Computed values

Compound & Space group & Method & Result \\
\hline
NbO₂ & P2₁/c & r2SCAN & average volume of oxygen atoms by Bader partitioning 11.2 Å3 \\
Mo₄GaGeC₂ & P6̄m2 & r2SCAN & average volume of molybdenum atoms by Bader partitioning 13.5 Å3; average volume of gallium atoms by Bader partitioning 16.8 Å3; average volume of germanium atoms by Bader partitioning 17.0 Å3; average volume of carbon atoms by Bader partitioning 9.3 Å3 \\
CaBi₂RuO₈ & P2/m & r2SCAN & average volume of calcium atoms by Bader partitioning 11.3 Å3; average volume of bismuth atoms by Bader partitioning 14.1 Å3; average volume of ruthenium atoms by Bader partitioning 10.3 Å3; average volume of oxygen atoms by Bader partitioning 13.9 Å3 \\
C₁₆H₄N₂S₂F₆ & P1̄ & r2SCAN+rVV10 & average volume of carbon atoms by Bader partitioning 8.8 Å3; average volume of hydrogen atoms by Bader partitioning 5.7 Å3; average volume of nitrogen atoms by Bader partitioning 17.3 Å3; average volume of sulfur atoms by Bader partitioning 24.9 Å3; average volume of fluorine atoms by Bader partitioning 15.1 Å3 \\
V9Se8 & P1 & r2SCAN & average volume of vanadium atoms by Bader partitioning 11.6 Å3; average volume of selenium atoms by Bader partitioning 27.0 Å3 \\
ordered Ta₀.₅Nb₁.₅P₃O₁₂ & R3 & r2SCAN & average volume of tantalum atoms by Bader partitioning 8.9 Å3; average volume of niobium atoms by Bader partitioning 9.8 Å3; average volume of phosphorus atoms by Bader partitioning 2.8 Å3; average volume of oxygen atoms by Bader partitioning 16.5 Å3 \\
Ba₂CaNi₃F₁₂ & R3̄m & r2SCAN+U & average volume of barium atoms by Bader partitioning 25.2 Å3; average volume of calcium atoms by Bader partitioning 12.4 Å3; average volume of nickel atoms by Bader partitioning 8.8 Å3; average volume of fluorine atoms by Bader partitioning 13.6 Å3 \\
YNiBN & P4/nmm & r2SCAN & average volume of yttrium atoms by Bader partitioning 12.7 Å3; average volume of nickel atoms by Bader partitioning 11.8 Å3; average volume of boron atoms by Bader partitioning 6.7 Å3; average volume of nitrogen atoms by Bader partitioning 14.1 Å3 \\
Ba₂Rh₅B₄ & Fmmm & r2SCAN & average volume of barium atoms by Bader partitioning 21.8 Å3; average volume of rhodium atoms by Bader partitioning 17.0 Å3; average volume of boron atoms by Bader partitioning 9.3 Å3 \\
Fr₂LiPuBr₆ & Fm3̄m & r2SCAN+U & average volume of francium atoms by Bader partitioning 44.6 Å3; average volume of lithium atoms by Bader partitioning 4.1 Å3; average volume of plutonium atoms by Bader partitioning 21.1 Å3; average volume of bromine atoms by Bader partitioning 40.7 Å3 \\
CdTlSb & Pnma & r2SCAN+rVV10 & average volume of cadmium atoms by Bader partitioning 22.4 Å3; average volume of thallium atoms by Bader partitioning 30.1 Å3; average volume of antimony atoms by Bader partitioning 33.6 Å3 \\
Ca₁₄Si₁₉ & R3̄c & r2SCAN & average volume of calcium atoms by Bader partitioning 14.6 Å3; average volume of silicon atoms by Bader partitioning 28.2 Å3 \\
C9H6BrNO & C2/c & r2SCAN+rVV10 & average volume of carbon atoms by Bader partitioning 9.9 Å3; average volume of hydrogen atoms by Bader partitioning 5.9 Å3; average volume of oxygen atoms by Bader partitioning 16.7 Å3; average volume of nitrogen atoms by Bader partitioning 14.1 Å3; average volume of bromine atoms by Bader partitioning 33.5 Å3 \\
Sr₄IrZn & C2/c & r2SCAN & average volume of strontium atoms by Bader partitioning 27.5 Å3; average volume of iridium atoms by Bader partitioning 41.8 Å3; average volume of zinc atoms by Bader partitioning 59.2 Å3 \\
CeMnAl₂ & Cmcm & r2SCAN & average volume of cerium atoms by Bader partitioning 21.1 Å3; average volume of manganese atoms by Bader partitioning 20.2 Å3; average volume of aluminum atoms by Bader partitioning 15.7 Å3 \\
Sc2ZrInN & P4/mmm & r2SCAN & average volume of scandium atoms by Bader partitioning 11.7 Å3; average volume of zirconium atoms by Bader partitioning 16.9 Å3; average volume of indium atoms by Bader partitioning 34.8 Å3; average volume of nitrogen atoms by Bader partitioning 14.0 Å3 \\
SnSi₂S₆ & C2/c & r2SCAN & average volume of tin atoms by Bader partitioning 18.2 Å3; average volume of silicon atoms by Bader partitioning 5.9 Å3; average volume of sulfur atoms by Bader partitioning 31.0 Å3 \\
La₅Pb₃ & P6₃/mcm & r2SCAN & average volume of lanthanum atoms by Bader partitioning 29.4 Å3; average volume of lead atoms by Bader partitioning 45.9 Å3 \\
YMg14Ni & Amm2 & r2SCAN & average volume of yttrium atoms by Bader partitioning 21.1 Å3; average volume of magnesium atoms by Bader partitioning 18.3 Å3; average volume of nickel atoms by Bader partitioning 52.6 Å3 \\
CaFe(NO)(CN)₅·4H₂O & P1̄ & r2SCAN+rVV10 & average volume of calcium atoms by Bader partitioning 12.1 Å3; average volume of iron atoms by Bader partitioning 7.6 Å3; average volume of carbon atoms by Bader partitioning 10.4 Å3; average volume of oxygen atoms by Bader partitioning 18.3 Å3; average volume of nitrogen atoms by Bader partitioning 19.4 Å3; average volume of hydrogen atoms by Bader partitioning 2.3 Å3 \\
La₈Al₂Si & C2/m & r2SCAN & average volume of lanthanum atoms by Bader partitioning 29.7 Å3; average volume of aluminum atoms by Bader partitioning 35.6 Å3; average volume of silicon atoms by Bader partitioning 32.5 Å3 \\
MgRhIrSi & F4̄3m & r2SCAN & average volume of magnesium atoms by Bader partitioning 4.5 Å3; average volume of rhodium atoms by Bader partitioning 17.1 Å3; average volume of iridium atoms by Bader partitioning 20.7 Å3; average volume of silicon atoms by Bader partitioning 10.8 Å3 \\
EuYTl₂ & P4/mmm & r2SCAN & average volume of europium atoms by Bader partitioning 22.9 Å3; average volume of yttrium atoms by Bader partitioning 18.6 Å3; average volume of thallium atoms by Bader partitioning 37.2 Å3 \\
Hf₃Ga₅ & Cmcm & r2SCAN & average volume of hafnium atoms by Bader partitioning 15.3 Å3; average volume of gallium atoms by Bader partitioning 18.3 Å3 \\
Nb2WCr & P4/mmm & r2SCAN & average volume of niobium atoms by Bader partitioning 15.2 Å3; average volume of tungsten atoms by Bader partitioning 19.2 Å3; average volume of chromium atoms by Bader partitioning 14.2 Å3 \\
SrPd₂Bi₂ & C2/m & r2SCAN+rVV10 & average volume of strontium atoms by Bader partitioning 21.1 Å3; average volume of palladium atoms by Bader partitioning 23.2 Å3; average volume of bismuth atoms by Bader partitioning 30.3 Å3 \\
Ca₂YIn₉ & P4/mmm & r2SCAN & average volume of calcium atoms by Bader partitioning 14.4 Å3; average volume of yttrium atoms by Bader partitioning 17.6 Å3; average volume of indium atoms by Bader partitioning 28.5 Å3 \\
Sc4SiSe3 & I4/mmm & r2SCAN & average volume of scandium atoms by Bader partitioning 11.4 Å3; average volume of silicon atoms by Bader partitioning 30.5 Å3; average volume of selenium atoms by Bader partitioning 29.1 Å3 \\
AuZn₈Ga₂ & C2/m & r2SCAN & average volume of gold atoms by Bader partitioning 22.0 Å3; average volume of zinc atoms by Bader partitioning 14.9 Å3; average volume of gallium atoms by Bader partitioning 18.1 Å3 \\
BaAgMgF₇ & P2₁/c & r2SCAN & average volume of silver atoms by Bader partitioning 12.3 Å3; average volume of barium atoms by Bader partitioning 23.6 Å3; average volume of magnesium atoms by Bader partitioning 4.5 Å3; average volume of fluorine atoms by Bader partitioning 13.7 Å3 \\
Sr₂MnO₄ & P2₁/c & r2SCAN+U & average volume of strontium atoms by Bader partitioning 16.7 Å3; average volume of manganese atoms by Bader partitioning 8.6 Å3; average volume of oxygen atoms by Bader partitioning 15.4 Å3 \\
Ca4MnFe3O10 & P21/c & r2SCAN+U & average volume of calcium atoms by Bader partitioning 11.7 Å3; average volume of manganese atoms by Bader partitioning 7.7 Å3; average volume of iron atoms by Bader partitioning 9.1 Å3; average volume of oxygen atoms by Bader partitioning 14.1 Å3 \\